First-principles data

formula & symmetry & functional & formation energy per atom [eV per atom] \\
\hline
rhombohedral TeSe2O6 & R3, No. 146 & r2SCAN+rVV10 & -0.77 \\